{"compound": "Pb6S2SeTe3", "space_group": "C2/m", "system": "+1.5% biaxial strain in the (001) plane", "method": "GGA-PBEsol", "strong optical absorption onset E_onset at 10 μm⁻¹ [eV]": 1.239, "spectral reflectance at 589 nm [%]": 66.87, "optical extinction coefficient at a wavelength of 589 nm": 4.824, "index of refraction n for 193 nm light": 1.251, "optical extinction coefficient at a wavelength of 193 nm": 1.585}
{"compound": "triclinic Cd4Hf3SnO12 (cadmium hafnium tin oxide)", "space_group": "P-1", "system": "+3% uniaxial strain along [001], other dimensions held", "method": "r²SCAN", "strong optical absorption onset E_onset at 10 μm⁻¹ [eV]": 4.014, "spectral reflectance at 589 nm [%]": 13.95, "index of refraction n for 589 nm light": 2.192, "optical extinction coefficient at a wavelength of 589 nm": 0.000, "index of refraction n for 193 nm light": 2.495, "optical extinction coefficient at a wavelength of 193 nm": 1.128}
{"compound": "wurtzite-derived beta-CuGaO2", "system": "-2.4% uniaxial strain along [001]", "method": "r²SCAN", "strong optical absorption onset E_onset at 10 μm⁻¹ [eV]": 2.364, "spectral reflectance at 589 nm [%]": 16.03, "index of refraction n for 589 nm light": 2.248, "optical extinction coefficient at a wavelength of 589 nm": 0.399, "index of refraction n for 193 nm light": 1.915, "optical extinction coefficient at a wavelength of 193 nm": 0.699}
{"compound": "monoclinic Na4Y2ScInS8", "space_group": "C2/m", "system": "+2% biaxial strain in the (100) plane", "method": "GGA-PBEsol", "strong optical absorption onset E_onset at 10 μm⁻¹ [eV]": 2.542, "spectral reflectance at 589 nm [%]": 24.05, "index of refraction n for 589 nm light": 2.921, "optical extinction coefficient at a wavelength of 589 nm": 0.090, "index of refraction n for 193 nm light": 2.011, "optical extinction coefficient at a wavelength of 193 nm": 1.740}
{"compound": "orthorhombic Ca3MgS4 (calcium magnesium sulfide)", "space_group": "Cmmm", "method": "HSE", "strong optical absorption onset E_onset at 10 μm⁻¹ [eV]": 4.647, "spectral reflectance at 589 nm [%]": 14.42, "index of refraction n for 589 nm light": 2.225, "optical extinction coefficient at a wavelength of 589 nm": 0.000, "index of refraction n for 193 nm light": 2.505, "optical extinction coefficient at a wavelength of 193 nm": 1.212}
{"compound": "orthorhombic CN6O", "space_group": "Pnma", "system": "at 2 GPa", "method": "r²SCANh", "strong optical absorption onset E_onset at 10 μm⁻¹ [eV]": 4.635, "spectral reflectance at 589 nm [%]": 10.88, "index of refraction n for 589 nm light": 1.984, "optical extinction coefficient at a wavelength of 589 nm": 0.000, "index of refraction n for 193 nm light": 1.577, "optical extinction coefficient at a wavelength of 193 nm": 0.304}
{"compound": "rhombohedral AuAgF6 (gold silver fluoride)", "space_group": "R-3", "method": "r²SCAN", "strong optical absorption onset E_onset at 10 μm⁻¹ [eV]": 0.813, "spectral reflectance at 589 nm [%]": 47.81, "index of refraction n for 589 nm light": 0.970, "optical extinction coefficient at a wavelength of 589 nm": 1.885, "index of refraction n for 193 nm light": 1.128, "optical extinction coefficient at a wavelength of 193 nm": 1.189}
{"compound": "trigonal InAl5As4P2", "space_group": "P3m1", "system": "at 4 GPa", "method": "GGA-PBEsol", "strong optical absorption onset E_onset at 10 μm⁻¹ [eV]": 2.777, "spectral reflectance at 589 nm [%]": 32.70, "index of refraction n for 589 nm light": 3.671, "optical extinction coefficient at a wavelength of 589 nm": 0.038, "index of refraction n for 193 nm light": 1.196, "optical extinction coefficient at a wavelength of 193 nm": 2.716}